Calculated properties

Crystal	Symmetry	Case	Theory	Remark	Result	lab value
ZnSrSbF	P4/nmm	-	HSE06	-	E_f -1.9 eV per atom	-
Ni₃SiSe	P2₁/m	compare: mixture	PBE against the same mixture	-	PBE energy relative to the mixture of competing phases 45 meV atom⁻¹	-
niobium selenide (Nb₇Se₂)	I4/mmm	-	r²SCAN+D4	-	E_f -0.4 eV per atom	-
Ca-Bi compound Ca₂Bi	I4/mmm	(001) facet, film 8.5 angstroms in thickness	PW91	-	surface IP 3.0 eV	-
yttrium aluminum nitride (YAlN₂)	P6̄m2	-	MACE-MPA-0 (machine-learned potential)	-	shear modulus (VRH average) 55.67 GPa; E_VRH 146.3 GPa; c11 174.0 GPa; c12 127.5 GPa; c13 81.52 GPa; c33 255.2 GPa	-
bcc niobium	-	pressure: 3 GPa	r2SCAN	-	electron-phonon coupling constant λ 1.548; electron mean free path λ (300 K) 2.495 nm	Nb (Im-3m) at ambient pressure: electron–phonon coupling constant = 1.01 (tunnelling)
La-Co-Sn compound LaCoSn₂	Cmcm	-	r2SCAN	-	E_f -0.5 eV per atom	-
potassium calcium fluoride (K₂CaF₄)	I4/mmm	-	r2SCAN	without LO-TO splitting	maximum zone-center phonon frequency (no LO-TO splitting) 483 cm⁻¹	-
SnGd₂O₂Cl₄	P4mm	-	r²SCAN+rVV10	-	largest atom-resolved magnetic moment 6.87 μ_B; spontaneous magnetization 0.00 T; E(lowest non-FM order) − E(FM) -5 meV per magnetic atom	-
NaTl2VO4	P21/m	-	r²SCAN+rVV10	-	volume per atom 17 Å^3/atom	-
Be₂AcSeBr₅	P4̄2₁m	-	r²SCAN+rVV10	-	theoretical minimum direct band gap 3.18 eV	-
Ba₂CaNbO₆H	Cm	-	an optimally tuned hybrid (PBE-based, with a spin-orbit correction)	-	theoretical lowest direct band gap minus fundamental band gap from the optimally tuned hybrid 0.00 eV	-
Hf-Cu-Al compound HfCuAl	Imma	-	r2SCAN	-	density ρ 9.43 g/cc; cohesive energy per atom 5.02 eV per atom; N(E_F) 0.55 per eV per atom	-
Si2CGe	R3m	-1.5% uniaxial strain along [0001]	r²SCAN+rVV10	-	theoretical electronic band gap 0.0 eV	-
ordered K₀.₅Na₁.₅Ra	P6₃/mmc	-	r2SCAN	-	density ρ 2.78 g/cc; E_hull (compound itself excluded from the hull) 34 meV atom⁻¹; cohesive energy per atom 1.15 eV per atom; N(E_F) 0.80 per eV per atom	-
indium monosulfide	-	sheet, 2L, θ = 180°, S-over-hollow registry	PBEsol+D3	-	theoretical smallest valence-to-conduction band gap at the same k-point 1.264 eV	-